Calculated properties

Task: estimate the r2SCAN+rVV10 and r2SCAN result for CaSr2P2 [No. 36].
Answer: C44 24.6 GPa, C55 29.3 GPa and C66 26.2 GPa

Q: What does DFT-r2SCAN give for HgLa2O2S2 [No. 137]?
A: The E_above_hull is 22 meV/atom, the cohesive energy of the solid is 5.36 eV/atom, the ρ_calc is 6.56 g/cm3 and the ΔE_f with SOC is -2.524 eV/atom.

Q: What does r2SCAN+rVV10 give for LiTlBe2Cl6 [C2/c]?
A: The E_above_hull is 52 meV/atom, the cohesive energy of the solid is 3.63 eV/atom, the ρ_calc is 3.06 g/cm3 and the ΔE_f with SOC is -1.644 eV/atom.

Task: estimate the DFT-r2SCAN result for Ga2PdLaSi [No. 44].
Answer: shear elastic modulus 47.3 GPa, modulus of elasticity 123 GPa, Poisson ratio 0.30, ρ_calc 7.22 g/cm3 and bulk modulus 102 GPa

Task: estimate the PBE0 result for the complex formed by O-site F and an O vacancy in bixbyite indium oxide [No. 206].
Answer: E_bind for (F_O-V_O)³⁺ from F_O⁺ + V_O²⁺ (positive means attraction) -0.66 eV and E_bind for (F_O-V_O)²⁺ from F_O⁺ + V_O⁺ (positive means attraction) -0.29 eV

Q: What does DFT-r2SCAN give for IrMo3 [No. 223]?
A: The Mo 4d orbital occupancy per atom is 5.2, the molybdenum 4d band centre (filled states only, Fermi level at zero) is -2.98 eV, the Ir 5d orbital occupancy per atom is 7.8 and the iridium 5d band centre (filled states only, Fermi level at zero) is -3.89 eV.

Q: What does DFT-r2SCAN give for MnFeRu2 [P4/mmm]?
A: The atomic volume is 13.2 Å³/atom.

Q: What does DFT-r2SCAN give for Hf5Ga2C3 [R-3m]?
A: The atomic volume is 15.5 Å³/atom.